First-principles data

Ba$_{2}$Sr$_{2}$Mg$_{3}$ in R$\bar{3}$m, No. 166 was studied in r²SCAN, where its real part of the relative permittivity at 633 nm equals -3.8 and its imaginary part of the dielectric function at 633 nm equals 8.6.

Within r²SCAN, ErPdIn in P$\bar{6}$2m, No. 189 is found to have an imaginary part of the dielectric function at 633 nm of 15.

TaNbSi$_{4}$ in C2/m, No. 12 was studied in r²SCAN, where its real part of the relative permittivity at 633 nm equals 11 and its imaginary part of the dielectric function at 633 nm equals 21.

YbCuAl2 in R-3m was studied in r²SCAN, where its real part of the relative permittivity at 633 nm equals -9.2 and its imaginary part of the dielectric function at 633 nm equals 16.

YPdB4 in I4/mmm was studied in r²SCAN, where its real part of the relative permittivity at 633 nm equals -1.3 and its imaginary part of the dielectric function at 633 nm equals 16.

Within r²SCAN, CuAl$_{6}$Si$_{2}$ in P$\bar{6}$2m, No. 189 is found to have a real part of the relative permittivity at 633 nm of -17 and an imaginary part of the dielectric function at 633 nm of 45.

Pd$_{2}$RhSe$_{6}$ in C2/m, No. 12 was studied in r²SCAN+rVV10, where its real part of the relative permittivity at 633 nm equals 3.2 and its imaginary part of the dielectric function at 633 nm equals 21.

Mg2PdZnGa in P21/m was studied in r²SCAN, where its real part of the relative permittivity at 633 nm equals -11 and its imaginary part of the dielectric function at 633 nm equals 15.

ScMg$_{3}$ in Fm$\bar{3}$m, No. 225 was studied in r²SCAN, where its real part of the relative permittivity at 633 nm equals -11 and its imaginary part of the dielectric function at 633 nm equals 18.

Ta$_{3}$Nb$_{2}$In in C2/m, No. 12 was studied in r²SCAN, where its real part of the relative permittivity at 633 nm equals -3.1 and its imaginary part of the dielectric function at 633 nm equals 23.

PtCu2Au in P4/mmm was studied in r²SCAN, where its real part of the relative permittivity at 633 nm equals -8.6 and its imaginary part of the dielectric function at 633 nm equals 18.

Within r²SCAN, SmGa$_{6}$ in P4/nbm, No. 125 is found to have a real part of the relative permittivity at 633 nm of -0.09 and an imaginary part of the dielectric function at 633 nm of 37.

Y$_{4}$AsTe$_{3}$ in Cmmm, No. 65 was studied in r²SCAN+rVV10, where its real part of the relative permittivity at 633 nm equals 1.3 and its imaginary part of the dielectric function at 633 nm equals 3.9.

Sr$_{2}$Ag$_{5}$Ga$_{2}$ in P4/mmm, No. 123 was studied in r²SCAN, where its real part of the relative permittivity at 633 nm equals -6.6 and its imaginary part of the dielectric function at 633 nm equals 14.

Within r²SCAN+rVV10, Na$_{3}$PTe$_{4}$ in I$\bar{4}$3m, No. 217 is found to have a real part of the relative permittivity at 633 nm of 11 and an imaginary part of the dielectric function at 633 nm of 2.0.

Sc$_{2}$Zn$_{2}$Al in Immm, No. 71 was studied in r²SCAN, where its real part of the relative permittivity at 633 nm equals -6.6 and its imaginary part of the dielectric function at 633 nm equals 12.